First-principles data

Compound & Symmetry & Theory & Remark & Result \\
\hline
Mn$_7$As$_2$P$_2$ & Amm2 & BEEF-vdW & another spin order may be lower & net magnetic moment 16.83 μB per formula unit \\
CrZrO$_3$ & Pnma & r²SCAN+rVV10 & not the ground state & magnetic moment per formula unit 4.0 μB \\
Y$_2$Ru$_3$Ga & P6$_3$/mmc & r2SCAN & - & net moment per formula unit 2.18 μB \\
B$_5$C$_2$N$_5$ & Pmma & r2SCAN & - & net moment per formula unit 0.00 μB \\
Y$_2$In$_3$ & Fdd2 & r2SCAN & - & net moment 0.00 μB/formula unit \\
CuNpF6 & P-1, #2 & r2SCAN & - & net moment 2.0 μB/formula unit \\
PuPS$_4$ & P$\bar{1}$ & r²SCAN+rVV10 & - & magnetic moment 5.00 μB/formula unit \\
Cr$_5$Rh & P4/mmm & PBEsol+SOC & doubtful & total magnetic moment 2.72 μB/formula unit \\
FeIr$_5$ & Cmmm & v2-sregTM & - & magnetic moment per formula unit 0.01 μB \\
ZnPbP8 & P21/m & r2SCAN & - & total moment μ$_{tot}$ 0.00 μB per formula unit \\
SmRu$_3$Si$_2$ & P6/mmm & PBEsol & another spin order may be lower & net moment per formula unit 4.79 μB \\
TaVMn$_2$Ir$_2$Al$_2$ & P$\bar{4}$m2 & r2SCAN & - & magnetic moment 0.00 μB/formula unit \\